Within r²SCAN+rVV10, MgBeSe2 [I-42d] is found to have a magnetic moment of 0.00 μB per formula unit.
Within r²SCAN0, CeAl2 [Fd-3m] (remark: in its own antiferromagnetic order) is found to have a magnetic moment of 0.00 μB per formula unit.
hexagonal Mn3V2P4 [P6_3/mmc] was studied in DFT-PBE (remark: another spin order may be lower), where its magnetic moment equals 8.78 μB per formula unit.
cubic MgPt [Fm-3m] was studied in r²SCAN+rVV10, where its magnetic moment equals 0.00 μB per formula unit.
Within r²SCAN+rVV10, Tl3Au4Te3 [P21/m] is found to have a magnetic moment of 0.00 μB per formula unit.
monoclinic Sr4IrIn [C2/c] was studied in DFT-r2SCAN, where its magnetic moment equals 0.00 μB per formula unit.
tetragonal Lu2Pd2Sn [P4/mbm] was studied in DFT-r2SCAN, where its magnetic moment equals 0.00 μB per formula unit.
Rh2ZrGa [I4/mmm] was studied in DFT-PBE, where its magnetic moment equals 0.00 μB per formula unit.
tetragonal Na2MnSnSe4 [I-4] was studied in PBEsol+SOC, where its magnetic moment equals 0.00 μB per formula unit.
Within MS1, orthorhombic Ir2Co3Rh [Pmm2] (remark: another spin order may be lower) is found to have a magnetic moment of 6.17 μB per formula unit.
tetragonal YbTcRhSi2 [I-4m2] was studied in DFT-r2SCAN, where its magnetic moment equals 0.00 μB per formula unit.
orthorhombic EuZn2SiGe [Cmcm] was studied in DFT-r2SCAN (remark: another spin order may be lower), where its magnetic moment equals 6.96 μB per formula unit.
tavorite-type Fe(SO4)(OH) was studied in r²SCAN+U, where its magnetic moment equals 0.00 μB per formula unit.
Within MS-B86bl, monoclinic MnCO3 [P2/c] (remark: not the ground state) is found to have a magnetic moment of 5.0 μB per formula unit.
orthorhombic NiFe [Cmmm] was studied in DFT-r2SCAN (remark: another spin order may be lower), where its magnetic moment equals 3.61 μB per formula unit.
A15 Nb3Sn [Pm-3n] was studied in RPBE, where its magnetic moment equals 0.00 μB per formula unit.
Ta4SiC2 [P63/mmc] was studied in DFT-r2SCAN, where its magnetic moment equals 0.00 μB per formula unit.
Ir2Al3 [P-4c2] was studied in DFT-r2SCAN, where its magnetic moment equals 0.00 μB per formula unit.
rhombohedral PbZn15Ti16O48 [R3] was studied in HSEsol, where its magnetic moment equals 0.00 μB per formula unit.
Within DFT-HSE06, tetragonal Cu3FeS4 [I-42m] is found to have a magnetic moment of 3.00 μB per formula unit.
orthorhombic Ba4AlFeNb2O12 [Amm2] was studied in RPBE (remark: another spin order may be lower), where its magnetic moment equals 4.99 μB per formula unit.
tetragonal ScTiN2 [P4/mmm] was studied in DFT-r2SCAN, where its magnetic moment equals 0.00 μB per formula unit.
VO [I-4m2] was studied in r²SCAN+SOC, where its magnetic moment equals 0.00 μB per formula unit.
NaBiO3 [Pnma] was studied in DFT-r2SCAN, where its magnetic moment equals 0.00 μB per formula unit.